- Sr2CoSbO6 [I4/mmm]: r2SCAN+U ΔE to next VB (same spin) 0.00 eV
- Ge5Sn2 [P-1, no. 2], Si_Ge (site 2 of 5), 1 in 20: r2SCAN meta-GGA ΔE_sub 0.1 eV